First-principles data

[HSE06] SrCuS2O6 (P2_1): calculated band gap = 1.33 eV
[r2SCAN] SrCuGe2 (Cmcm): V_zz(Sr) = -1.95 ×10²¹ V/m², asymmetry parameter η of the Sr EFG tensor = 0.50, magnitude of e²qQ/h at the Sr site = 14.4 MHz, highest NQR transition frequency for Sr = 2.35 MHz, V_zz(Cu) = -1.69 ×10²¹ V/m², asymmetry parameter η of the Cu EFG tensor = 0.90
[HISS] ZrCr2Mn (F-43m): DOS within ~0.2 eV of E_F = 0.656 states/eV per atom, mean Fermi speed = 4.295 10⁵ m/s
[rev-vdW-DF2] Hf3S2Se2Te2 (P3m1): enthalpy of formation = -1.29 eV/atom
[PBEsol] La3GdO (Pm-3m): Drude plasma frequency for carriers of each spin separately = 2.6 eV, single-spin density of states at the Fermi energy = 0.51 per eV per atom, electron-phonon coupling strength for carriers of either spin = 0.54, spin-resolved λ_tr (either spin channel) = 0.53
[AMSET without the carriers' screening of phonons (r2SCAN's bands fitted to HSE06's, with spin-orbit coupling)] chalcopyrite zinc silicon arsenide: AMSET-calculated electron mobility μ_e at 900 K = 113 cm²/Vs, AMSET-calculated power factor (PF) at 900 K, maximised over electron concentration = 72.5 μW/(cm K²), Seebeck coefficient calculated with AMSET at 900 K and an electron concentration of 10¹⁹ cm⁻³ = -429 μV K⁻¹, ZT at optimal n-type doping (T = 900 K, assumed κ_L) = 2.25, second-best-axis μ_n at 900 K computed with AMSET = 118 cm²/Vs, electron POP scattering rate at 900 K (undoped crystal) = 35.9 per ps
[HSE06] YRhPdGe2 (I-4m2): calculated band gap = 0.00 eV
[LDA] Sc3RhGaAl2SnGe (Ima2) (remark: doubtful: it includes the strain energy of another functional's geometry): enthalpy of formation = -0.80 eV/atom
[r2SCAN+rVV10] BaAgAsTe3 (P2_1/m): convex hull distance ΔE_hull = 66 meV/atom, atomization energy per atom = 3.35 eV/atom, ρ_calc = 6.37 g/cm3, E_form (SOC) = -0.681 eV/atom
[r2SCAN+rVV10] C3H6N14O2 (P-1): m_h* (11° from a) = 3.6 m0, effective hole mass at 11 degrees from the direction perpendicular to the a–c plane = 12 m0
[SevenNet-l3i5 (machine-learned potential)] BaPbTi2O6 (Amm2) (remark: doubtful: it relaxed to a cell whose proportions differ from the given one's by over 8%): enthalpy of formation = -2.70 eV/atom
[r2SCAN] Ti2NiAg (P4/mmm): 300 K lattice-scattering resistivity in the basal plane = 29.21 μΩ-cm, phonon contribution to the c-axis resistivity at room temperature = 39.95 μΩ-cm, λ = 0.769, electronic MFP λ_e (T = 300 K) = 2.507 nm
[TASK] (100) Ta2AlO6 surface (P4_2/mnm), 7.0 Å thick film: E_vac − E_F = 3.46 eV
[r2SCAN] Sc11Rh4Ga9 (Cmmm): avg. Bader charge (Sc) = 1.47 e, avg. Bader charge (Rh) = -1.64 e, avg. Bader charge (Ga) = -1.06 e
[r2SCAN+rVV10] LiBaAuSe2 (Cmme): energy separation between the two highest valence bands = 0.70 eV
[r2SCAN] Ca2Au3As (Fmmm): DOS at the Fermi level (SOC included) = 0.35 per eV per atom
[HSE06] Sr4O3F2 (C2/m): electronic dielectric constant = 2.69, optical refractive index = 1.64, linear birefringence = 0.073, R (below E_g) = 0.059, α_e = 14.6 Å³ per formula unit
[r2SCAN] TaPd (P4/nmm), dilute Ba impurity (remark: it replaces Ta): ΔH_soln (at solute saturation) = 4.52 eV, volume change ΔV = 13.3 Å³ per solute atom
[r2SCAN] (101) Na2H4Te2O7 surface (P-1), outermost layer TeO, subsurface O, from the bulk band edges: surface ionization potential = 6.30 eV
[r2SCAN] TiNb2Pd (F-43m): imaginary part of the interband dielectric function at 3 eV = 19, imaginary part of the interband dielectric function at 5 eV = 14
[r2SCAN] Mg2IrCu (P4/mmm): real relative permittivity (n² − k²) at 633 nm = -14, optical dielectric constant (imaginary part, 633 nm) = 19
[HSE06] BaCe2FeS5 (I4/mcm): calculated band gap = 1.99 eV
[r2SCAN] Sc2ZrCu3Al3 (Amm2): V_zz(Sc) = -2.53 ×10²¹ V/m², asymmetry parameter η of the Sc EFG tensor = 0.31, magnitude of e²qQ/h at the Sc site = 13.4 MHz, highest NQR transition frequency for Sc = 2.85 MHz, V_zz(Zr) = -4.26 ×10²¹ V/m², asymmetry parameter η of the Zr EFG tensor = 0.76
[r2SCAN] RbVO2(IO3)2 (P-1) (remark: without LO-TO splitting): highest optical phonon frequency at Γ = 963 cm-1